Simulation summary

[DFT (r2SCAN)] FeSb2 (Pnnm): unit-cell volume = 126.8 Å³, number of formula units Z = 2
[DFT (r2SCAN)] calcium acetylide (R-3m): cell volume V (hexagonal axes) = 153.0 Å³, number of atoms in the cell = 9
[hybrid DFT (HSE06)] CsICl6 (R-3m): unit cell volume (hexagonal axes) = 840.5 Å³, number of formula units Z = 3
[PET-OMAD-S (machine-learned potential)] TiZn5 (P2/m): unit-cell volume (Z = 1) = 85.06 Å³
[DFT (r2SCAN)] Sc2BN3 (P63mc): unit-cell volume (12 atoms) = 143.1 Å³
[DFT (r2SCAN)] SrCuSb2O5 (P1): unit cell volume = 295.4 Å³, number of atoms in the cell = 18, volume per atom = 16.41 Å³
[hybrid DFT (HSE06)] IrPtCuGa (F-43m): unit-cell volume = 217.2 Å³, number of formula units Z = 4, volume per atom = 13.58 Å³
[DFT (r2SCAN)] Ba2TiReO6 (P63/mmc): unit cell volume (40 atoms) = 529.6 Å³
[DFT (PBEsol)] CdMg3S3Se (R3m): unit-cell volume (hexagonal axes) = 574.8 Å³, number of formula units Z = 3
[DFT (r2SCAN)] titanium monoselenide (Pnma): unit cell volume = 140.5 Å³, number of atoms in the cell = 8
[r²SCAN+rVV10] RbBa2GaTe4 (Pnma): unit-cell volume = 1210 Å³, number of atoms in the cell = 32, volume per atom = 37.82 Å³
[PET-MAD-S 1.6 (machine-learned potential)] B2 TaRu (Pm-3m): volume of the unit cell (Z = 1) = 31.36 Å³
[DFT (PBE)] YCd4SbS4 (P4/mmm): volume of the conventional unit cell = 253.0 Å³, number of formula units Z = 1
[DFT (PBE)] cubic SrHfO3 (Pm-3m): volume of the unit cell (Z = 1) = 71.79 Å³, volume per atom = 14.36 Å³
[DFT (LDA)] KBa3 (Fm-3m): cell volume V (16 atoms) = 905.2 Å³
[DFT (r2SCAN)] HfZr3Se8 (Cmmm): unit cell volume (24 atoms) = 565.3 Å³
[DFT (r2SCAN)] KLaRhO3 (C2/m): conventional cell volume (24 atoms) = 383.0 Å³, volume per atom = 15.96 Å³
[DFT (PBEsol)] vanadium(III) chloride (R-3c): cell volume (hexagonal axes) = 482.9 Å³, number of formula units Z = 6
[DFT (PBEsol)] Na2BeGeP2 (P3m1): volume of the unit cell (6 atoms) = 116.6 Å³
[DFT (r2SCAN)] Sc3Ir4In (R-3m): unit cell volume (hexagonal axes, Z = 3) = 396.7 Å³, volume per atom = 16.53 Å³
[DFT (PBEsol)] LiGa (Fd-3m) (remark: doubtful): volume of the unit cell = 239.4 Å³, number of atoms in the cell = 16
[DFT (r2SCAN)] In6ReO12 (R-3): unit cell volume (hexagonal axes) = 701.7 Å³, number of atoms in the cell = 57
[PET-OMAD-S (machine-learned potential)] Zr4CN3 (Cmmm): volume of the unit cell (16 atoms) = 192.3 Å³
[DFT (r2SCAN)] PbMg(BO3)2 (R-3): cell volume V (hexagonal axes) = 304.2 Å³, number of atoms in the cell = 30